First-principles data

Q: What does PET-OMAD-S (machine-learned potential) give for LuO4W (C2/c, #15)?
A: The unit cell volume is 284.8 Å³ and the number of atoms in the cell is 24.

Q: What does DFT-PBEsol give for Ba2DyO6Sb (Fm-3m, #225)?
A: The unit cell volume (40 atoms) is 595.8 Å³ and the volume per atom is 14.90 Å³.

Task: estimate the optB88-vdW result for zinc tin nitride (ZnSnN2) (R-3m, #166).
Answer: unit-cell volume (hexagonal axes) 141.3 Å³ and number of formula units Z 3

Q: What does DFT-r2SCAN give for potassium difluorodioxoiodate (KIO2F2) (P-42_1m, #113)?
A: The volume of the conventional unit cell (Z = 4) is 424.6 Å³.

Task: estimate the PET-MAD-S 1.6 (machine-learned potential) result for Li3In (Fm-3m).
Answer: cell volume V (Z = 4) 293.5 Å³ and volume per atom 18.34 Å³

Task: estimate the r2SCAN+U result for Ni6CrO8 (Fm-3m).
Answer: unit cell volume (Z = 4) 579.6 Å³

Q: What does MS-PBEl give for PdY (Cmcm, #63)?
A: The cell volume V is 180.4 Å³, the number of formula units Z is 4 and the volume per atom is 22.55 Å³.

Task: estimate the DFT-HSE06 result for tungsten mononitride (WN) (P6_3mc, #186).
Answer: unit cell volume (Z = 8) 159.8 Å³ and volume per atom 9.990 Å³

Q: What does DFT-r2SCAN give for MgZnSn2As4 (I-4)?
A: The unit cell volume (16 atoms) is 423.3 Å³ and the volume per atom is 26.46 Å³.

Task: estimate the DFT-r2SCAN result for MgPd (P4/mmm, #123).
Answer: unit cell volume (Z = 1) 31.34 Å³

Q: What does r2SCANh give for orthorhombic CaZrO3 (Pnma)?
A: The volume of the unit cell (Z = 4) is 256.6 Å³ and the volume per atom is 12.83 Å³.

Task: estimate the r2SCAN+rVV10 result for GeNbSbO6 (P3).
Answer: cell volume (9 atoms) 116.6 Å³ and volume per atom 12.96 Å³

Task: estimate the DFT-PBEsol result for BaPtSi3 (I4mm, #107).
Answer: volume of the unit cell (Z = 2) 191.7 Å³ and volume per atom 19.17 Å³

Task: estimate the DFT-PBEsol result for In2AlNSb2 (Cm).
Answer: unit cell volume (12 atoms) 298.6 Å³ and volume per atom 24.88 Å³

Q: What does SevenNet-l3i5 (machine-learned potential) give for TiTeO4 (Cmmm)?
A: The unit cell volume (Z = 2) is 148.7 Å³ and the volume per atom is 12.39 Å³.

Task: estimate the SevenNet-0 (machine-learned potential) result for PtSi5W3 (Imm2, #44).
Answer: cell volume V 254.8 Å³ and number of atoms in the cell 18